Computed values

Sc₂Zr₂CBi₂ (I4/mmm, No. 139) by DFT (r2SCAN) => quadrupole coupling size (Bi) 95.3 MHz, highest NQR line (Bi) 15.9 MHz